Simulation summary

| compound | space group | case | theory | remark | result |
|---|---|---|---|---|---|
| NaTlInCl3 | P21/m | - | r2SCAN+rVV10 | - | calculated band gap 1.0 eV |
| Y2Ga3Al3 | R-3m | (0001) surface, 9.3 Å film | r2SCAN+rVV10 | - | work function 3.7 eV |
| MgAg2SnSe4 | I-42m | Mn replacing Ag (MnAg), 1/10 substitution | r2SCAN | - | lattice constant a 5.965 Å; lattice constant c 12.35 Å; mean distance from the doped site to its 4 nearest neighbours 2.542 Å; change in volume per atom 0.183 % |
| Im-3m Nb(110) on Pnma Sb2S3(100) | - | - | r2SCAN+rVV10 | - | shortest distance across 2.38 Å; interface dipole -0.16 eV |
| orthorhombic CaVO3 | Pnma | - | r2SCAN+U | - | rms displacement at 298 K (Ca, a) 0.086 Å; rms displacement at 298 K (Ca, b) 0.083 Å; rms displacement at 298 K (Ca, c) 0.086 Å; rms displacement at 298 K (V, a) 0.058 Å; rms displacement at 298 K (V, b) 0.061 Å; rms displacement at 298 K (V, c) 0.061 Å |
| AgIn2Te3 | Imm2 | - | r2SCAN+rVV10 | metallic, and in good metals electrons carry most of the heat | bulk over shear modulus 2.74; longitudinal sound speed 2.81 km/s; transverse sound speed 1.39 km/s; mean sound speed 1.56 km/s; Debye temperature 144 K; minimum lattice thermal conductivity 0.30 W/(m K) |
| ordered In0.6Al0.4P0.6As0.4 | R3m | 1.5 GPa | HSE06 | - | calculated band gap 1.6 eV |
| Ba2CaPo3 | P-3m1 | - | HSE06 | - | calculated band gap 1.9 eV |
| Be2Hg2ZnS5 | I-4m2 | -3.6% uniaxial strain along [110], other dimensions held | r2SCAN | - | lowest optical phonon at the zone centre (negative if imaginary) 13.26 cm⁻¹; mean electronic relative permittivity 6.541; long-wavelength refractive index (mean over directions) 2.558 |
| Ti6FeCo5 | Cmmm | - | r2SCAN with spin–orbit coupling | - | magnetic anisotropy constant 0.0037 MJ/m³; magnetic anisotropy energy 0.0006 meV per magnetic atom; spin magnetisation 0.33 T |
| Zr3TaC2 | P-3m1 | - | PBEsol | - | elastic constant C33 258.2 GPa; elastic constant C44 17.79 GPa; highest zone-centre vibration of the computed cell 630.4 cm⁻¹; energy of mixing from Ta2C and Zr2C in the P-3m1 structure 33.11 meV/atom; Poisson's ratio (Hill average) 0.346 |
| antiperovskite Dy3AlC | - | - | r2SCAN | - | interband ε2 (0.5 eV) 28; interband ε2 (0.75 eV) 21; interband ε2 (1 eV) 17; interband ε2 (1.25 eV) 16; interband ε2 (1.5 eV) 14; interband ε2 (2 eV) 17 |
| HgCd3S4 | P-43m | - | HSE06 | - | electronic permittivity 5.70; refractive index 2.39; birefringence 0.000; reflectance below the gap 0.168; electronic polarisability 29.3 Å³ per formula unit |
| Ba3B6O11F2 | P21 | - | r2SCAN shifted to the HSE06 gap | - | refractive index at long wavelengths 1.64; electronic permittivity 2.70; refractive index at 589 nm 1.66; birefringence at long wavelengths 0.039; birefringence at 589 nm 0.040; Abbe number 81 |
| Bi3RuO7 | C2221 | - | HSE06 | - | calculated band gap 1.0 eV |
| Y2BiSb(10-14) slab | R-3m | outermost layer Y2BiSb, subsurface Y2BiSb | r2SCAN+rVV10 | - | surface energy 0.7 J/m2 |